DFT results

We ran r2SCAN+rVV10 on Ba2HgBi2 (Cmc21) and found that its nearest-neighbour Hg–Bi distance is 3.00 Å and its nearest-neighbour Ba–Bi distance is 3.44 Å.
We ran r²SCAN on tetragonal B4CaIr4 (P42/nmc) and found that its nearest-neighbour B–B distance is 1.90 Å, its nearest-neighbour Ir–B distance is 2.20 Å and its nearest-neighbour Ca–Ir distance is 2.94 Å.